We ran r²SCAN+rVV10 on NaCuIn2Te4 (I-4) and found that its conduction-band effective mass parallel to the ab plane is 0.12 m₀ and its c-axis electron effective mass is 0.13 m₀. We ran r2SCAN on Al<sub>2</sub>(B<sub>3</sub>O<sub>7</sub>)(OH) (Pnma) and found that its electron mass parallel to the a-axis is 0.58 m₀, its c-axis electron effective mass is 0.61 m₀ and its electron m* (∥ b) is 0.69 m₀. When Na<sub>3</sub>Tm<sub>2</sub>BiS<sub>6</sub> (C2/m) is calculated with r2SCAN, the electron effective mass at 5° from [101] is 0.64 m₀, the electron m* (∥ b) is 0.70 m₀ and the electron effective mass at 6° from [10−1] is 1.0 m₀. We ran r²SCAN+U on Na<sub>3</sub>VSiO<sub>4</sub>(BO<sub>3</sub>) (P2<sub>1</sub>/m) and found that its electron m* (∥ b) is 4.2 m₀. When MnS2 (P21/m) is calculated with r²SCAN+rVV10, the electron m* (∥ b) is 0.62 m₀, the effective electron mass along a* is 0.94 m₀ and the c-axis electron effective mass is 1.6 m₀. When SrP3N6H (P21/c) is calculated with r2SCAN, the electron m* (∥ b) is 0.84 m₀, the electron effective mass at 7° from the normal to the bc plane is 0.97 m₀ and the electron m* at 7° relative to the c axis is 2.0 m₀. We ran r2SCAN on LiNpS<sub>2</sub> (I4<sub>1</sub>/amd) and found that its conduction-band effective mass parallel to the ab plane is 0.54 m₀ and its c-axis electron effective mass is 1.0 m₀. When BaSnV2O8 (P-3) is calculated with r2SCAN, the conduction-band effective mass parallel to the ab plane is 3.0 m₀ and the c-axis electron effective mass is 7.9 m₀. We ran r2SCAN on monoclinic Rb<sub>2</sub>KScF<sub>6</sub> and found that its electron m* (∥ b) is 0.54 m₀, its c-axis electron effective mass is 0.54 m₀ and its effective electron mass along a* is 0.55 m₀. We ran r2SCAN on Hf<sub>2</sub>Ir<sub>2</sub>BiSb (Pm) and found that its electron m* (∥ b) is 0.11 m₀ and its effective electron mass m*<sub>e</sub> (⊥ to that direction) is 0.12 m₀. We ran r2SCAN on orthorhombic LiTiO(PO<sub>4</sub>) and found that its electron m* (∥ b) is 8.9 m₀, its c-axis electron effective mass is 18 m₀ and its electron mass parallel to the a-axis is 19 m₀. We ran r2SCAN on Tl<sub>2</sub>VTe<sub>3</sub>O<sub>12</sub> (R-3m) and found that its conduction-band effective mass parallel to the ab plane is 1.7 m₀ and its c-axis electron effective mass is 1.2 m₀. We ran r²SCAN+rVV10 on Rb2PuI2Br4 (C2/m) and found that its electron effective mass at 21° from the normal to the ab plane is 5.8 m₀ and its electron m* (∥ b) is 17 m₀. We ran r²SCAN+rVV10 on Cs<sub>2</sub>LiSrBr<sub>5</sub> (Cmc2<sub>1</sub>) and found that its electron mass parallel to the a-axis is 0.35 m₀, its c-axis electron effective mass is 0.46 m₀ and its electron m* (∥ b) is 0.52 m₀. When RbAgFeBr<sub>5</sub> (C2/c) is calculated with r²SCAN+U+rVV10, the electron m* (∥ b) is 11 m₀, the electron effective mass at 10° from [101] is 13 m₀ and the electron effective mass at 8° from [10−1] is 31 m₀. When Sr<sub>2</sub>Ga<sub>2</sub>SiO<sub>7</sub> (P2<sub>1</sub>) is calculated with r2SCAN, the electron m* (∥ b) is 0.41 m₀, the electron effective mass at 4° from the normal to the ab plane is 0.42 m₀ and the electron effective mass along a direction 4° from [100] is 0.46 m₀.